{"compound": "bismuth magnesium iodide Bi₂MgI₂", "space_group": "R3̄m", "method": "r2SCAN", "total magnetic moment per formula unit [μB]": 0.00}
{"compound": "CrMnF6", "space_group": "R-3", "method": "PBEsol", "remark": "other calculations of this phase find no net moment", "total magnetic moment per formula unit [μB]": 1.00}
{"compound": "intermetallic V₆RhCu", "space_group": "Pm3̄", "method": "r2SCAN", "total magnetic moment per formula unit [μB]": 0.00}
{"compound": "aluminum titanium oxide AlTi₁₅O₃₂", "space_group": "Amm2", "method": "r²SCAN+U", "remark": "the magnetic order is undecided", "total magnetic moment per formula unit [μB]": 1.00}
{"compound": "GeIn₂Na₂S₆", "space_group": "Cc", "method": "r²SCAN+rVV10", "total magnetic moment per formula unit [μB]": 0.00}
{"compound": "magnesium beryllium telluride MgBeTe₂", "space_group": "I4̄2d", "method": "r²SCAN+rVV10", "total magnetic moment per formula unit [μB]": 0.00}
{"compound": "cobalt nickel aluminum silicide Co₃NiAlSi₃", "space_group": "Pm", "method": "r2SCAN", "remark": "the magnetic order is undecided", "total magnetic moment per formula unit [μB]": 1.45}
{"compound": "intermetallic Pd₂PtCdTl₂", "space_group": "Cmmm", "method": "r2SCAN", "total magnetic moment per formula unit [μB]": 0.00}
{"compound": "Fe3N", "space_group": "P6322", "method": "r2SCAN", "total magnetic moment per formula unit [μB]": 7.29}
{"compound": "lithium neptunium selenide Li₂NpSe₃", "space_group": "Cmmm", "method": "r2SCAN", "total magnetic moment per formula unit [μB]": 0.00}
{"compound": "In3GeO6", "space_group": "R-3", "method": "r2SCAN", "total magnetic moment per formula unit [μB]": 0.00}
{"compound": "FeCo4Cu3", "space_group": "Pmmm", "method": "r2SCAN", "remark": "another spin order may be lower", "total magnetic moment per formula unit [μB]": 10.13}
{"compound": "intermetallic Li₄SmTl₅", "space_group": "P4/m", "method": "r2SCAN", "remark": "4f moments left out", "total magnetic moment per formula unit [μB]": 0.00}
{"compound": "scandium rhodium carbide Sc₃RhC₄", "space_group": "Immm", "method": "r2SCAN", "total magnetic moment per formula unit [μB]": 0.00}
{"compound": "TlAsF6", "space_group": "Fm-3m", "method": "r2SCAN", "total magnetic moment per formula unit [μB]": 0.00}
{"compound": "IMn₂P", "space_group": "Cm", "method": "HSE06", "total magnetic moment per formula unit [μB]": 0.00}
{"compound": "GaN₂P", "space_group": "Cc", "method": "HSE06", "total magnetic moment per formula unit [μB]": 0.00}
{"compound": "cesium zinc antimonide CsZnSb", "space_group": "P6₃/mmc", "method": "optB86b-vdW", "total magnetic moment per formula unit [μB]": 0.00}
{"compound": "lutetium beryllium titanium oxide Lu₂BeTiO₆", "space_group": "Pc", "method": "r²SCANh", "total magnetic moment per formula unit [μB]": 0.00}
{"compound": "intermetallic CoFeNi", "space_group": "P3m1", "method": "optB88-vdW", "remark": "another spin order may be lower", "total magnetic moment per formula unit [μB]": 4.69}
{"compound": "iron(III) niobate", "space_group": "Cmmm", "method": "PBE", "remark": "not the ground state", "total magnetic moment per formula unit [μB]": 4.91}
{"compound": "vanadium gallium antimonide V₁₂Ga₃Sb", "space_group": "Pmmm", "method": "r2SCAN", "total magnetic moment per formula unit [μB]": 0.00}
{"compound": "intermetallic MnPd₆Bi", "space_group": "P4/mmm", "method": "r2SCAN", "remark": "the magnetic order is undecided", "total magnetic moment per formula unit [μB]": 4.90}
{"compound": "magnesium manganese fluoride MgMnF₄", "space_group": "Cmmm", "method": "LDA (VWN)", "total magnetic moment per formula unit [μB]": 5.00}
{"compound": "AlB₃MnO₇", "space_group": "Cmme", "method": "r²SCAN+U", "total magnetic moment per formula unit [μB]": 0.00}
{"compound": "BrHgNaO", "space_group": "Pmma", "method": "PBE", "total magnetic moment per formula unit [μB]": 0.00}
{"compound": "sodium copper arsenide Na₂CuAs", "space_group": "Cmcm", "method": "r²SCANh", "total magnetic moment per formula unit [μB]": 0.00}
{"compound": "K2MnCl4Br2", "space_group": "I4/mmm", "method": "r2SCAN", "remark": "another spin order may be lower", "total magnetic moment per formula unit [μB]": 3.00}
{"compound": "C₂GeTi₃ MAX phase", "method": "HSE06+D3", "total magnetic moment per formula unit [μB]": 0.00}
{"compound": "yttrium aluminum osmium oxide Y₂₄Al₇OsO₄₈", "space_group": "Cm", "method": "PBE0", "remark": "the magnetic order is undecided", "total magnetic moment per formula unit [μB]": 1.00}
{"compound": "intermetallic MnFeAl₂", "space_group": "P4/mmm", "method": "PBEsol", "remark": "other calculations of this phase find no net moment", "total magnetic moment per formula unit [μB]": 2.51}
{"compound": "aluminum chromium molybdenum oxide Al₂CrMoO₆", "space_group": "R3", "method": "HSE06", "total magnetic moment per formula unit [μB]": 0.00}